DFT results

We ran r²SCAN on Bi₄TiSi₂O₁₂ in I4̄2d, no. 122 and found that its conventional cell volume is 1150 Å³, its number of atoms in the cell is 76 and its volume per atom is 15.13 Å³.

We ran r2SCAN+rVV10 on WPt₃ intermetallic in P6₃/mmc, no. 194 and found that its conventional cell volume (Z = 2) is 121.0 Å³.

We ran r2SCAN+D3(BJ) on AuCu₃ intermetallic in I4/mmm, no. 139 and found that its conventional cell volume (Z = 2) is 102.1 Å³.

We ran HISS on Ga₂AlPSb₂ in P3m1, no. 156 and found that its conventional cell volume is 154.1 Å³ and its number of atoms in the cell is 6.

When the strontium niobium oxide SrNb₆O₁₆ in Amm2, no. 38 is calculated with r²SCAN, the conventional cell volume (Z = 2) is 593.9 Å³ and the volume per atom is 12.91 Å³.

When the barium thallium oxide BaTlO₃ in Pm3̄m, no. 221 is calculated with MACE-MPA-0 (machine-learned potential), the conventional cell volume (Z = 1) is 83.30 Å³.

When VNi₇ intermetallic in P6̄m2, no. 187 is calculated with SevenNet-l3i5 (machine-learned potential), the conventional cell volume (8 atoms) is 86.90 Å³ and the volume per atom is 10.86 Å³.

We ran PBE on Ta₃Mn₈Hg intermetallic in Cm, no. 8 and found that its conventional cell volume (Z = 2) is 319.0 Å³.

When hexagonal tripotassium antimonide is calculated with PBEsol, the conventional cell volume is 335.4 Å³ and the number of atoms in the cell is 8.

When ZrNbCr2Ge2 in P4mm is calculated with PBEsol, the conventional cell volume is 90.71 Å³ and the number of formula units Z is 1.

When MnIr₃ intermetallic in P4/mmm, no. 123 is calculated with r²SCAN (remark: not the ground state), the conventional cell volume is 55.70 Å³, the number of atoms in the cell is 4 and the volume per atom is 13.93 Å³.

When the vanadium iron silicide VFe₄Si₂ in P4₂/mnm, no. 136 is calculated with r²SCAN, the conventional cell volume is 171.9 Å³ and the number of atoms in the cell is 14.